Calculated properties

When CuPt-ordered Ga<sub>2</sub>SbAs ((1+1) SL) is calculated with rSCAN, the volume is 25.9 Å³/atom.

We ran r²SCAN on Ba<sub>8</sub>In<sub>3</sub> in Pm-3m, #221 and found that its L* is 66, its CIELAB a* is 7, its CIELAB b* is 0.00 and its C* (CIELAB color) is 7.

We ran r²SCAN on Ca2Mg3Au2Al in Cm and found that its reflectivity (450 nm) is 62 %, its reflectivity (550 nm) is 60 %, its reflectivity (633 nm) is 62 % and its reflectivity (650 nm) is 63 %.

We ran r²SCAN on Sr7Pd4O15 in Pc and found that its r2SCAN band gap without spin-orbit coupling is 1.44 eV.

When ScNiSn<sub>3</sub> in Cmmm, #65 is calculated with r²SCAN, the reflectivity (450 nm) is 54 %, the reflectivity (550 nm) is 55 %, the reflectivity (633 nm) is 58 % and the reflectivity (650 nm) is 59 %.

When HgCd<sub>4</sub>Se<sub>2</sub>Te<sub>3</sub> in R3m, #160 is calculated with r²SCAN, the wavenumber of the lowest-lying optical phonon at the Brillouin zone centre (negative if imaginary) is 18.03 1/cm.

We ran HSE06+SOC on holes in the valence band of LaAuO in P4/nmm, #129 and found that its maximum PF/τ at 300 K is 12 ×10¹⁰ W/(m K² s), its maximum PF/τ at 600 K is 41 ×10¹⁰ W/(m K² s) and its maximum PF/τ at 900 K is 77 ×10¹⁰ W/(m K² s).

As measured, BaTiO3 (P4mm) has a surface electron affinity of 3.82 eV. We ran r2SCAN+rVV10 on a (210)-oriented tetragonal perovskite BaTiO<sub>3</sub> surface (against: Si) and found that its VBM depth below vacuum (semi-local functional) is 5.29 eV and its CBM depth below vacuum (semi-local functional) is 3.06 eV.

We ran r²SCAN on Ag<sub>2</sub>IrWO<sub>6</sub> in C2, #5 (remark: the magnetic order is undecided) and found that its net magnetization is 0.10 μB/atom.

We ran r²SCAN on Sc4RhZn2Ga in R-3m and found that its principal EFG component V<sub>zz</sub> at the Rh site is 0.95 ×10²¹ V/m², its EFG asymmetry parameter η at the Rh site is 0.00, its principal EFG component V<sub>zz</sub> at the Zn site is 0.67 ×10²¹ V/m², its EFG asymmetry parameter η at the Zn site is 0.00, its abs(C<sub>Q</sub>) for Zn is 1.98 MHz and its position of the highest-frequency peak in the zinc NQR spectrum is 0.594 MHz.

When C on O's site next to Mg on Si's site in α-quartz SiO2 in P3221 is calculated with HSE06 (remark: another spin is within 0.1 eV), the total magnetization for charge state q = 0 is 2 μ_B.

When Na<sub>3</sub>PdSc<sub>3</sub>O<sub>8</sub> in R-3m, #166 is calculated with r²SCAN, the r2SCAN band gap without spin-orbit coupling is 2.01 eV.